First-principles data

SnSi3O8 (space group Immm) was studied in DFT-PBEsol, where its average distance from Si to its 6 nearest neighbors equals 1.819 Å.